Computed values

cubic Pt₂ZrGa (Fm-3m); DFT-r2SCAN; interband imaginary permittivity ε″ at 0.5 eV: 86; interband imaginary permittivity ε″ at 0.75 eV: 58; interband imaginary permittivity ε″ at 1 eV: 28; interband imaginary permittivity ε″ at 1.25 eV: 16; interband imaginary permittivity ε″ at 1.5 eV: 9.0; interband imaginary permittivity ε″ at 2 eV: 8.9